Sc₂TiO₅ (#36); DFT-r2SCAN (remark: signs depend on the cell's orientation); r51^el: -0.25 pm/V; r33^el: -0.52 pm/V; r13^el: -0.25 pm/V; r42^el: -0.03 pm/V; r23^el: -0.03 pm/V
IrSiS (#4); DFT-r2SCAN (remark: signs depend on the cell's orientation); r22^el: -2.63 pm/V; r61^el: -0.37 pm/V; r12^el: -0.37 pm/V; r43^el: 0.09 pm/V; r63^el: -0.04 pm/V; r32^el: 0.09 pm/V